Simulation summary

With DFT (PBEsol), we obtain for Mn2SiO4 (Pnma) a unit-cell volume (28 atoms) of 316.7 Å³.
Calculations on orthorhombic B6LaNi12 (Cmc21, orthorhombic) with DFT (PBEsol) yield a unit-cell volume of 762.3 Å³ and a number of atoms in the cell of 76.
Calculations on rock salt tin monoselenide with PBE+SOC yield a unit-cell volume (8 atoms) of 221.6 Å³ and a volume per atom of 27.70 Å³.
Calculations on zircon-type yttrium phosphate with revTPSS yield a unit-cell volume of 289.9 Å³ and a number of atoms in the cell of 24.
With r2SCAN meta-GGA, we obtain for tetragonal Au2Se4SiZn (I-4, tetragonal) a unit-cell volume of 379.9 Å³ and a number of formula units Z of 2.
With DFT (PBEsol), we obtain for orthorhombic AsCu3S2Se2 (Cmm2, orthorhombic) a unit-cell volume (16 atoms) of 310.0 Å³.
Calculations on monoclinic Au2BaSn2 (P21/m, monoclinic) with DFT (PBEsol) yield a unit-cell volume of 255.3 Å³ and a number of formula units Z of 2.
Calculations on triclinic Cl5FOP2 (P-1, triclinic) with r2SCAN+D4 yield a unit-cell volume (18 atoms) of 447.3 Å³ and a volume per atom of 24.85 Å³.